First-principles data

DFT-LDA predicts that MgMoN$_{2}$ (space group P6$_{3}$mc) has a volume of the unit cell (8 atoms) of 83.68 Å³.

r2SCAN meta-GGA gives CaCu$_{4}$Zn$_{8}$ (space group I4/mmm) a volume of the unit cell (26 atoms) of 373.4 Å³.

DFT (PBEsol) predicts that LiCuSi$_{4}$P$_{6}$ (space group Cm) has a volume of the unit cell (24 atoms) of 434.9 Å³ and a volume per atom of 18.12 Å³.

DFT (PBE) predicts that Ni$_{3}$BeB$_{2}$ (space group C2/m) has a volume of the unit cell (Z = 4) of 205.2 Å³ and a volume per atom of 8.550 Å³.

DFT (PBEsol) gives CrAl2Mo2C5 (space group R3m) a volume of the unit cell (hexagonal axes, Z = 3) of 286.2 Å³ and a volume per atom of 9.540 Å³.

PET-OMat-S (machine-learned potential) gives Y4HfC4N (space group I4/m) a volume of the unit cell (Z = 2) of 304.7 Å³.

B3LYP predicts that YAl26P27 (space group F-43m) has a volume of the unit cell of 4616 Å³ and a number of atoms in the cell of 216.

MACE-MPA-0 (machine-learned potential) predicts that LuNbO4 (space group P-4m2) has a volume of the unit cell (6 atoms) of 67.71 Å³.

AM05 gives Ti$_{2}$Ir (space group I4/mcm) a volume of the unit cell of 197.1 Å³ and a number of atoms in the cell of 12.

DFT (PBEsol) gives ZrIrAl (space group P$\bar{6}$2m) a volume of the unit cell of 153.5 Å³, a number of atoms in the cell of 9 and a volume per atom of 17.06 Å³.

rev-vdW-DF2 predicts that moschelite (HgI) (space group I4/mmm) has a volume of the unit cell of 285.6 Å³ and a number of atoms in the cell of 8.

DFT (PBE) predicts that Ti$_{2}$MoN$_{3}$ (space group Immm) has a volume of the unit cell of 117.0 Å³, a number of formula units Z of 2 and a volume per atom of 9.751 Å³.

MACE-MPA-0 (machine-learned potential) predicts that hexagonal NaNbTe2 (space group P-6m2) has a volume of the unit cell of 101.7 Å³, a number of atoms in the cell of 4 and a volume per atom of 25.43 Å³.

r2SCAN+rVV10 gives KNa7Be4I16 (space group Pm) a volume of the unit cell of 942.2 Å³, a number of formula units Z of 1 and a volume per atom of 33.65 Å³.

DFT (PBEsol) gives Ti$_{2}$CrRh (space group P4/mmm) a volume of the unit cell of 55.13 Å³ and a number of atoms in the cell of 4.

DFT-LDA gives half-Heusler TiRhSb (space group F-43m) a volume of the unit cell of 218.3 Å³ and a number of atoms in the cell of 12.

HSE06+D3 gives AlS (space group P6$_{3}$/mmc) a volume of the unit cell (Z = 4) of 176.4 Å³ and a volume per atom of 22.05 Å³.

r2SCAN meta-GGA predicts that Au$_{2}$In$_{3}$ (space group P6$_{3}$/mmc) has a volume of the unit cell of 231.7 Å³ and a number of atoms in the cell of 10.

PET-MAD-S 1.6 (machine-learned potential) gives orthorhombic Ca4IrN4Rh2Ru (space group Fmmm, orthorhombic) a volume of the unit cell (Z = 4) of 756.9 Å³.

DFT (PBEsol) predicts that ScGaO$_{3}$ (space group C2/m) has a volume of the unit cell of 218.9 Å³ and a number of atoms in the cell of 20.

DFT (PBEsol) gives Cs$_{6}$H$_{4}$ClF (space group C2/m) a volume of the unit cell of 759.1 Å³ and a number of atoms in the cell of 24.

PET-OMat-S (machine-learned potential) gives cubic perovskite CsMgF$_{3}$ a volume of the unit cell of 77.00 Å³, a number of atoms in the cell of 5 and a volume per atom of 15.40 Å³.

r2SCAN+rVV10 predicts that YTeI (space group Pmmn) has a volume of the unit cell of 228.4 Å³ and a number of formula units Z of 2.

vdW-DF-C09 gives AlSb (space group F-43m) a volume of the unit cell (8 atoms) of 238.3 Å³ and a volume per atom of 29.78 Å³.